First-principles data

KPrF4 (Pnma); r2SCAN meta-GGA; high-frequency dielectric constant ε∞: 2.32; ε_ionic: 4.72; RI: 1.52; double refraction: 0.030; normal-incidence reflectance below the band gap: 0.043; electronic polarizability: 6.73 Å³ per formula unit